crystal  symmetry  functional  remark  result
Sc2PdPt  P4/mmm  PBEsol  -  unit cell volume 276.7 Å³; number of formula units Z 4; volume per atom 17.30 Å³
SnIn3Ag3Sb  Pm  PBE  -  unit cell volume 198.3 Å³; number of atoms in the cell 8
In7GaP4As4  Pmm2  PET-MAD-S 1.6 (machine-learned potential)  -  unit cell volume 420.9 Å³; number of formula units Z 1
BeP2  I41/a  r²SCAN  -  unit cell volume (60 atoms) 946.8 Å³; volume per atom 15.78 Å³
Zn4CsP2As  P4/mmm  r²SCAN  -  unit cell volume (8 atoms) 176.9 Å³
TaZr2Ge2  P4/mbm  r²SCAN  -  unit cell volume (10 atoms) 183.7 Å³; volume per atom 18.37 Å³
BiPd2Gd2  P4/mbm  PBE+U  -  unit cell volume 237.9 Å³; number of formula units Z 2
Heusler SnTiRu2  Fm-3m  PBE  -  unit cell volume (16 atoms) 249.3 Å³; volume per atom 15.58 Å³
Si2Te  I4/mmm  r²SCAN  -  unit cell volume 636.5 Å³; number of atoms in the cell 24
AlN  F-43m  r2SCAN+rVV10  -  unit cell volume (8 atoms) 83.12 Å³; volume per atom 10.39 Å³
Al3Cu2La  P6/mmm  HSE06  -  unit cell volume (Z = 1) 106.9 Å³; volume per atom 17.81 Å³
Co3Fe  Pm-3m  r²SCAN  -  unit cell volume (Z = 1) 44.19 Å³
CoAu2Nb  P4/mmm  HSE06  doubtful: the cell isn't fully relaxed  unit cell volume 66.63 Å³; number of atoms in the cell 4; volume per atom 16.66 Å³
C15 Cr2Nb  Fd-3m  r²SCAN  -  unit cell volume 328.1 Å³; number of atoms in the cell 24
GeSc2Se2Te2  R3m  PBE+D3(BJ)  -  unit cell volume (hexagonal axes) 560.0 Å³; number of formula units Z 3; volume per atom 26.67 Å³
SiBiSe3  P-31m  HSE06+D3(BJ)  -  unit cell volume 258.3 Å³; number of atoms in the cell 10